{"formula": "Sc2MgAg", "sg": "P4mm", "xc": "r2SCAN", "cell volume [Å³]": 85.80, "number of atoms in the cell": 4}
{"formula": "La2RuGe", "sg": "Amm2", "xc": "r2SCAN", "cell volume [Å³]": 204.8, "number of atoms in the cell": 8}
{"formula": "Ba2LaTaO6", "sg": "C2/m", "xc": "mBEEF", "cell volume (20 atoms) [Å³]": 323.5}
{"formula": "rhombohedral BiAlO3", "sg": "R3c", "xc": "PBEsol", "cell volume (hexagonal axes, 30 atoms) [Å³]": 330.3, "volume per atom [Å³]": 11.01}
{"formula": "Si3PCl", "sg": "Pmn21", "xc": "vdW-DF-cx", "cell volume (10 atoms) [Å³]": 221.8}
{"formula": "K2Cd", "sg": "P6/mmm", "xc": "LDA", "cell volume (Z = 1) [Å³]": 113.1}
{"formula": "Mn2Fe3Ge", "sg": "I41/amd", "xc": "r2SCAN", "cell volume (24 atoms) [Å³]": 296.6}
{"formula": "V3WRu2", "sg": "P4/mmm", "xc": "r2SCAN", "cell volume (6 atoms) [Å³]": 82.38}
{"formula": "Ag2CuBr3", "sg": "P-3m1", "xc": "PET-MAD-S 1.6 (machine-learned potential)", "cell volume [Å³]": 134.2, "number of formula units Z": 1}
{"formula": "KYbMg2O4", "sg": "P4/mmm", "xc": "r2SCAN", "cell volume [Å³]": 107.4, "number of atoms in the cell": 8}
{"formula": "rock-salt scandium nitride", "sg": "Fm-3m", "xc": "PBEsol", "cell volume (Z = 4) [Å³]": 89.47}
{"formula": "CaGaGeH", "sg": "P3m1", "xc": "PBE0", "cell volume [Å³]": 70.31, "number of atoms in the cell": 4}
{"formula": "Ca3Si8P8Cl6", "sg": "P312", "xc": "r2SCAN+rVV10", "cell volume [Å³]": 607.2, "number of atoms in the cell": 25}
{"formula": "Mn2Fe3Co6Ge", "sg": "Immm", "xc": "r2SCAN", "cell volume [Å³]": 276.9, "number of formula units Z": 2}
{"formula": "Mg2Ir2LiZn3", "sg": "C222", "xc": "PET-OMAD-S (machine-learned potential)", "cell volume (Z = 2) [Å³]": 226.7, "volume per atom [Å³]": 14.17}
{"formula": "LaAl6", "sg": "Pm-3m", "xc": "LDA", "cell volume (7 atoms) [Å³]": 209.9}